Calculated properties

compound	symmetry	method	volume [Å³ per atom]
ZnCr3O13P3	P21/m	r2SCAN+U	11.6
BiIn2Li2Sb	P4/nmm	r2SCAN+rVV10	27.7
Ta3NaCs2O9	P-3m1	MACE-MPA-0 (machine-learned potential)	13.7
Ga2Zn4La3	C2/m	r2SCAN meta-GGA	23.3